formula & symmetry & case & functional & result \\
\hline
tetraindium triselenide (010)/AlGaAs$_2$ (001) [zincblende (100)] & - & - & r2SCAN+rVV10 with HSE06 band edges & valence offset (film less substrate) 0.0180 eV; conduction offset (film less substrate) -1.11 eV \\
BaIr2 & P4332 & neutral O interstitial, 24-atom cell & MS-B86bl & density of states within about 0.4 eV of the Fermi level 0.580 states/eV per atom \\